Computed values

We ran r²SCAN on AgIn3Zn [P21/m, #11] and found that its formation energy relative to the convex hull is 104 meV atom⁻¹, its cohesive energy (E_coh) is 2.25 eV per atom, its electronic density of states at the Fermi level N(E_F) is 0.32 per eV per atom, its Sommerfeld constant without mass enhancement is 3.70 mJ/(mol K²) and its ρ is 7.58 g cm⁻³.